Computed values

Calculations on DyWB3 (P21/m) with DFT (PBE) yield a bulk modulus of 212 GPa. With r2SCAN meta-GGA, we obtain for NaYTe2 (R-3m) an E<sub>form</sub> of -1.59 eV per atom.